{"formula": "Ruddlesden-Popper K3Mn2F7", "xc": "r2SCAN+U and HSE06", "static relative permittivity": 10.4}
{"formula": "Ca1 Mg3 O12 Si4", "sg": "No. 5", "xc": "r²SCAN", "static relative permittivity": 7.3}
{"formula": "Ba3 O12 Sn4 Sr1", "sg": "No. 47", "xc": "r²SCAN", "static relative permittivity": 22.9}
{"formula": "scheelite-type YCrO4", "xc": "r2SCAN+U and HSE06", "static relative permittivity": 16.0}
{"formula": "alpha-SrUO4", "xc": "r²SCAN", "static relative permittivity": 19.3}
{"formula": "wurtz-stannite Cu2ZnSiS4", "case": "uniaxial strain ε = +2.25% along [001]", "xc": "PBEsol", "remark": "doubtful", "static relative permittivity": 9.8}
{"formula": "cobalt ludwigite (Co3O2(BO3))", "xc": "r2SCAN+U and HSE06", "static relative permittivity": 9.2}
{"formula": "rhombohedral PrAlO3", "xc": "revPBE+D3", "static relative permittivity": 23.9, "observed": "static permittivity 25 (approximate)"}
{"formula": "BaAl4O7", "sg": "C2/c", "xc": "r²SCAN", "static relative permittivity": 7.5}
{"formula": "CuAl3P2Se2", "sg": "P-4m2", "xc": "PBEsol", "remark": "doubtful", "static relative permittivity": 10.3}
{"formula": "As1 Ca1 O6 Sb1", "sg": "No. 149", "xc": "PBEsol", "static relative permittivity": 10.4}
{"formula": "2H-SnS2", "sg": "No. 164", "xc": "r2SCAN and r2SCAN+rVV10", "static relative permittivity": 13.1, "observed": "static permittivity 17.8 (in the basal plane, infrared reflectivity)"}